Calculated properties

## RaEuCl4 in P4/mmm
r2SCAN+rVV10 results
magnitude of ms(Eu) with SOC: 6.88 μB
total spin moment M_spin with spin–orbit coupling (SOC): 6.98 μB per formula unit

## triclinic calcium indium sulfide (Ca₂InS₄) in #2
DFT-r2SCAN results
incompressibility: 39 GPa

## rhombohedral intermetallic Sc₂Mg₂Ag₃ in #166
DFT-r2SCAN results
dip position in the reflection spectrum: 420 nm
reflectivity at the dip wavelength: 44 %

## Rb4ThMo4O16 in C2/c, Rb vacancy, site 8f at 0.23 0.25 0.65, in the growth that favours it most
r2SCAN with HSE06 band edges results
energy of formation for net charge +1 with the electron chemical potential at the VBM: 1.48 eV
energy of formation for net charge 0 with the electron chemical potential at the VBM: 2.02 eV
energy of formation for net charge -1 with the electron chemical potential at the VBM: 3.43 eV

## Sr2Cu7 in R-3m
DFT-r2SCAN results
intensity reflection coefficient at 450 nm: 54 %
intensity reflection coefficient at 550 nm: 57 %
intensity reflection coefficient at 633 nm: 69 %
intensity reflection coefficient at 650 nm: 71 %

## Rh4B3 in R-3m
DFT-r2SCAN results
ωp: 4.08 eV
√⟨v_F²⟩: 3.95 ×10⁵ m/s
ρ0λ product: 13.4 ×10⁻¹⁶ Ω m²
minimum unscreened plasma frequency: 4.01 eV
Drude plasma energy (maximum over directions): 4.20 eV
product of bulk resistivity and mean free path (ρ0λ) along the optimal axis: 12.7 ×10⁻¹⁶ Ω m²

## ULMOF-2 (dilithium biphenyldicarboxylate), holes
HSE06 + spin-orbit coupling results
remark: The holes are so heavy that they may hop rather than move in bands, which the calculation assumes
peak thermoelectric power factor per relaxation time at 300 K: 3.5 ×10¹⁰ W/(m K² s)
peak thermoelectric power factor per relaxation time at 600 K: 2.9 ×10¹⁰ W/(m K² s)
peak thermoelectric power factor per relaxation time at 900 K: 2.9 ×10¹⁰ W/(m K² s)

## tetragonal intermetallic Hf₂Pt₃ in #139
DFT-r2SCAN results
intensity reflection coefficient at 450 nm: 39 %
intensity reflection coefficient at 550 nm: 36 %
intensity reflection coefficient at 633 nm: 31 %
intensity reflection coefficient at 650 nm: 31 %

## monoclinic Li₂ZnSiO₄ (lithium zinc silicate) in #14
r2SCAN + spin-orbit coupling results
valence-band spin splitting: 0.00 meV
coefficient α of the SOC-induced valence-band spin splitting: 0.00 eV Å
spin splitting ΔCB: 0.00 meV
conduction band spin splitting parameter αc: 0.00 eV Å

## Sc2(TeO3)3 in Pnma
DFT-r2SCAN results
VB1–VB2 splitting: 0.00 eV

## α-PbO in P4/nmm, N on O's site
DFT-HSE06 results
remark: further charges may be stable
zero-phonon line (ZPL) for electron capture at q = 0: 1.37 eV
structural relaxation energy after a defect of charge 0 captures an electron: 0.36 eV
average phonon energy ⟨ħω⟩ for electron trapping at a defect of charge 0: 37 meV
lower-bound Huang-Rhys factor for capture of an electron by the defect with charge 0: 9.6
classical electron capture barrier ΔEb (initial charge 0): 0.72 eV
emission maximum assuming radiative electron capture by a center of charge 0: 1.01 eV

## trigonal MgRaAsH in #156
DFT-r2SCAN results
E_f: -0.92 eV atom⁻¹

## rhombohedral Pd₆Ca₂GeB in #166
DFT-r2SCAN results
size of the Pd NMR quadrupolar coupling CQ: 114 MHz
max. NQR freq. (Pd): 33.5 MHz
Ge-site Vzz: -16.3 ×10²¹ V/m²
Ge quadrupolar asymmetry parameter ηQ: 0.00
size of the Ge NMR quadrupolar coupling CQ: 77.4 MHz
max. NQR freq. (Ge): 12.9 MHz

## monoclinic lead mercury sulfide (PbHgS) in #11
r2SCANh results
computed band-gap energy: 1.18 eV

## CdThMo3O12 in P63/m
DFT-r2SCAN results
computed min. direct gap: 4.18 eV
computed Eg (with SOC): 4.13 eV

## tetragonal intermetallic ScMg₄Cu₅ in #123
DFT-r2SCAN results
DOS at EF: 0.37 per eV per atom

## monoclinic zirconium indium sulfide (Zr₃In₂S₆) in #12
PET-OMAD-S (machine-learned potential) results
incompressibility: 43 GPa

## tetragonal indium hafnium ruthenium oxide (InHfRuO₆) in #102
DFT-r2SCAN results
TN: 48 K
mean-field ordering temperature: 81 K
Curie-Weiss temperature θCW: -113 K
spin-wave bandwidth: 16 meV
speed of the fastest magnons: 7.8 km/s
lowest magnon velocity: 2.6 km/s

## orthorhombic rubidium gold hydride (RbAuH) in #65
r2SCAN+rVV10 results
incompressibility: 19 GPa

## KMoO2(AsO4) in Pnma
DFT-r2SCAN results
mean Bader basin volume V_Bader of K: 18.4 Å3
mean Bader basin volume V_Bader of Mo: 9.1 Å3
mean Bader basin volume V_Bader of As: 7.7 Å3
mean Bader basin volume V_Bader of O: 14.9 Å3

## CsSnI3 in Pnma
optB86b-vdW results
remark: it relaxed far from the starting structure
E_f: -0.98 eV atom⁻¹

## Cd5ZnO6 in C2/m
HSE06 + spin-orbit coupling results
600 K thermoelectric power (TEP) without doping: -574 μV/K
900 K thermoelectric power (TEP) without doping: -367 μV/K

## HfCo2P2 in P-3m1, (11-20) surface, 12.7 Å film
rMS-RPBEl results
remark: doubtful: it includes the strain energy of another functional's geometry
γ_surf: 1.94 J m-2

## CdZnSe2 in P-4m2, neutral Zn vacancy, Zn-rich
r2SCAN+rVV10 results
defect formation energy (no ionic relaxation): 3.96 eV
Δμ_tot: 0.0 μB